{"formula": "Mg2Cd2STe3", "sg": "Cm", "case": "(010)-oriented surface, slab thickness = 8.9 Å", "xc": "HISS", "remark": "doubtful: it includes the strain energy of another functional's geometry", "surface energy per unit area [J/m²]": 0.33}
{"formula": "K3Ag3As2", "sg": "R-3m", "case": "point defect As_i", "xc": "HSE06", "donor level (+1/0) above E_v [eV]": 0.17, "donor level (+1/0) below E_c [eV]": 1.47, "acceptor level (0/-1) above E_v [eV]": 1.09, "acceptor level (0/-1) below E_c [eV]": 0.55}